Calculated properties

formula  symmetry  functional  result  experimental value
C9H6BrClO  P21/c  r2SCAN+rVV10 shifted to the HSE06 gap  refractive index at long wavelengths 1.83; electronic permittivity 3.35; refractive index at 589 nm 1.89; birefringence at long wavelengths 0.359; birefringence at 589 nm 0.419; Abbe number 19  -
BaRuO3  P3m1  r2SCAN shifted to the HSE06 gap  refractive index at long wavelengths 2.77; electronic permittivity 7.69; birefringence at long wavelengths 1.410; birefringence at 589 nm 1.229; onset of direct absorption at 1 per μm 1.68 eV; theoretical onset above band gap 0.21 eV  -
Na2IrH5  Pnma  r2SCAN shifted to the HSE06 gap with spin–orbit coupling  refractive index at long wavelengths 2.00; electronic permittivity 4.00; refractive index at 589 nm 2.06; birefringence at long wavelengths 0.045; birefringence at 589 nm 0.057; Abbe number 22  -
BaCu4TiO17P4  P42_12  r2SCAN shifted to the HSE06 gap  refractive index at long wavelengths 1.77; electronic permittivity 3.13; refractive index at 589 nm 1.80; birefringence at long wavelengths 0.009; birefringence at 589 nm 0.004; Abbe number 34  -
C22H14Cl2O  Pc  r2SCAN+rVV10 shifted to the HSE06 gap  refractive index at long wavelengths 1.92; electronic permittivity 3.69; refractive index at 589 nm 2.04; birefringence at long wavelengths 0.256; birefringence at 589 nm 0.325; Abbe number 8.4  -
InCoF6  P-1  r2SCAN+U shifted to the HSE06 gap  refractive index at long wavelengths 1.56; electronic permittivity 2.44; refractive index at 589 nm 1.59; birefringence at long wavelengths 0.032; birefringence at 589 nm 0.036; Abbe number 32  -
IrPSe  Pmn2_1  r2SCAN shifted to the HSE06 gap  refractive index at long wavelengths 3.63; electronic permittivity 13.2; refractive index at 589 nm 4.21; birefringence at long wavelengths 0.151; birefringence at 589 nm 0.376; onset of direct absorption at 1 per μm 2.22 eV  -
BiYO4  P2_1/c  r2SCAN shifted to the HSE06 gap  refractive index at long wavelengths 2.22; electronic permittivity 4.95; refractive index at 589 nm 2.38; birefringence at long wavelengths 0.092; birefringence at 589 nm 0.114; onset of direct absorption at 1 per μm 2.46 eV  -
Fe2Tl3S4  Pnma  r2SCAN shifted to the HSE06 gap  refractive index at long wavelengths 2.75; electronic permittivity 7.56; refractive index at 589 nm 3.21; birefringence at long wavelengths 0.231; birefringence at 589 nm 0.430; onset of direct absorption at 1 per μm 2.20 eV  -
YbCaK2Sb2  P-4m2  r2SCAN+rVV10 shifted to the HSE06 gap  refractive index at long wavelengths 2.33; electronic permittivity 5.43; refractive index at 589 nm 2.58; birefringence at long wavelengths 0.089; birefringence at 589 nm 0.152; onset of direct absorption at 1 per μm 1.90 eV  -
ordered Cs0.6Na0.4I0.6Br0.4  I4/mmm  r2SCAN shifted to the HSE06 gap with spin–orbit coupling  refractive index at long wavelengths 1.69; electronic permittivity 2.86; refractive index at 589 nm 1.73; birefringence at long wavelengths 0.002; birefringence at 589 nm 0.001; Abbe number 28  -
RbKBr2  R-3m  r2SCAN+rVV10 shifted to the HSE06 gap  refractive index at long wavelengths 1.61; electronic permittivity 2.58; refractive index at 589 nm 1.63; birefringence at long wavelengths 0.001; birefringence at 589 nm 0.001; Abbe number 39  -
K2PtO2  Immm  r2SCAN shifted to the HSE06 gap  refractive index at long wavelengths 1.98; electronic permittivity 3.93; refractive index at 589 nm 2.03; birefringence at long wavelengths 0.215; birefringence at 589 nm 0.242; Abbe number 29  -
BaTl2Te2  R-3m  r2SCAN shifted to the HSE06 gap with spin–orbit coupling  refractive index at long wavelengths 3.08; electronic permittivity 9.49; refractive index at 589 nm 3.89; birefringence at long wavelengths 0.244; birefringence at 589 nm 0.516; onset of direct absorption at 1 per μm 1.69 eV  -
ZnCuBi2Ba2F14  C2/c  r2SCAN shifted to the HSE06 gap  refractive index at long wavelengths 1.57; electronic permittivity 2.46; refractive index at 589 nm 1.58; birefringence at long wavelengths 0.007; birefringence at 589 nm 0.007; Abbe number 76  -
WTaRbO6  Imma  r2SCAN shifted to the HSE06 gap  refractive index at long wavelengths 2.09; electronic permittivity 4.39; refractive index at 589 nm 2.17; birefringence at long wavelengths 0.013; birefringence at 589 nm 0.011; Abbe number 19  -
BaNaPS4  P2_1/m  r2SCAN+rVV10 shifted to the HSE06 gap  refractive index at long wavelengths 2.05; electronic permittivity 4.21; refractive index at 589 nm 2.12; birefringence at long wavelengths 0.047; birefringence at 589 nm 0.054; Abbe number 22  -
FeLi4TeO6  C2  r2SCAN+U shifted to the HSE06 gap  refractive index at long wavelengths 1.85; electronic permittivity 3.44; refractive index at 589 nm 1.89; birefringence at long wavelengths 0.041; birefringence at 589 nm 0.057; onset of direct absorption at 1 per μm 3.09 eV  -
U3NaRb3S8  R-3m  r2SCAN+rVV10 shifted to the HSE06 gap  refractive index at long wavelengths 2.23; electronic permittivity 4.97; refractive index at 589 nm 2.52; birefringence at long wavelengths 0.375; birefringence at 589 nm 0.705; onset of direct absorption at 1 per μm 2.52 eV  -
MnMg4Se5  I-4  r2SCAN+rVV10 shifted to the HSE06 gap  refractive index at long wavelengths 2.13; electronic permittivity 4.52; refractive index at 589 nm 2.21; birefringence at long wavelengths 0.000; birefringence at 589 nm 0.001; Abbe number 17  -
Cm2SnS5  Pbam  r2SCAN shifted to the HSE06 gap  refractive index at long wavelengths 2.98; electronic permittivity 8.89; refractive index at 589 nm 3.33; birefringence at long wavelengths 0.086; birefringence at 589 nm 0.206; onset of direct absorption at 1 per μm 1.14 eV  -
MgPbCs2Br6  Fm-3m  r2SCAN shifted to the HSE06 gap with spin–orbit coupling  refractive index at long wavelengths 1.93; electronic permittivity 3.71; refractive index at 589 nm 2.01; Abbe number 15; onset of direct absorption at 1 per μm 3.73 eV; theoretical onset above band gap 0.30 eV  -
YbMnF6  P-1  r2SCAN+U shifted to the HSE06 gap  refractive index at long wavelengths 1.55; electronic permittivity 2.39; refractive index at 589 nm 1.59; birefringence at long wavelengths 0.140; birefringence at 589 nm 0.212; Abbe number 14  -
I2O5  P2_1/c  r2SCAN shifted to the HSE06 gap  refractive index at long wavelengths 2.15; electronic permittivity 4.61; refractive index at 589 nm 2.23; birefringence at long wavelengths 0.222; birefringence at 589 nm 0.265; Abbe number 17  -
SrSi2O5  Cmce  r2SCAN shifted to the HSE06 gap  refractive index at long wavelengths 1.76; electronic permittivity 3.08; refractive index at 589 nm 1.77; birefringence at long wavelengths 0.017; birefringence at 589 nm 0.017; Abbe number 80  -
BaGdAuTe3  Cmcm  r2SCAN+rVV10 shifted to the HSE06 gap  refractive index at long wavelengths 2.99; electronic permittivity 8.94; refractive index at 589 nm 3.55; birefringence at long wavelengths 0.093; birefringence at 589 nm 0.200; onset of direct absorption at 1 per μm 1.60 eV  -
NpTlS2F  P2_1/m  r2SCAN+rVV10 shifted to the HSE06 gap  refractive index at long wavelengths 2.36; electronic permittivity 5.56; refractive index at 589 nm 2.63; birefringence at long wavelengths 0.357; birefringence at 589 nm 0.579; onset of direct absorption at 1 per μm 2.22 eV  -
Ba5Ta2O11  C2/c  r2SCAN shifted to the HSE06 gap  refractive index at long wavelengths 1.95; electronic permittivity 3.80; refractive index at 589 nm 1.98; birefringence at long wavelengths 0.019; birefringence at 589 nm 0.021; Abbe number 40  -
SnCoZnF6  P312  r2SCAN+U shifted to the HSE06 gap  refractive index at long wavelengths 1.66; electronic permittivity 2.76; refractive index at 589 nm 1.69; birefringence at long wavelengths 0.004; birefringence at 589 nm 0.004; Abbe number 31  -
MgSO4·5H2O  P-1  r2SCAN+rVV10 shifted to the HSE06 gap  refractive index at long wavelengths 1.50; electronic permittivity 2.26; refractive index at 589 nm 1.51; birefringence at long wavelengths 0.025; birefringence at 589 nm 0.025; Abbe number 90  refractive index = 1.493 (pentahydrite, at 589 nm, greatest principal value)
PdFr2As2  Cmcm  r2SCAN+rVV10 shifted to the HSE06 gap  refractive index at long wavelengths 2.76; electronic permittivity 7.61; refractive index at 589 nm 4.16; birefringence at long wavelengths 0.261; birefringence at 589 nm 1.769; onset of direct absorption at 1 per μm 1.96 eV  -
C10H14N2NiO6  P2_1  r2SCAN+rVV10 shifted to the HSE06 gap  refractive index at long wavelengths 1.62; electronic permittivity 2.62; refractive index at 589 nm 1.64; birefringence at long wavelengths 0.110; birefringence at 589 nm 0.122; Abbe number 37  -